First-principles data

K2 O7 Zn6 in P42/mnm, No. 136
functional: r²SCAN
ρ: 4.98 g cm⁻³
decomposition energy (negative if stable): 6 meV/atom
cohesive energy per atom: 3.63 eV atom⁻¹

Ba6Y2CoTa3O18 in R-3
functional: r2SCAN+rVV10
ρ: 7.07 g cm⁻³
decomposition energy (negative if stable): 27 meV/atom
cohesive energy per atom: 6.75 eV atom⁻¹